We ran DFT-r2SCAN on T2-Al2MgC2 and found that its average on-site IFC (Mg) is 98 N/m, its average on-site IFC (Al) is 286 N/m and its average on-site IFC (C) is 247 N/m.